First-principles data

- Ti2RhN (R-3m): DFT-r2SCAN permittivity at 633 nm (ε1) -2.1, permittivity at 633 nm (ε2) 21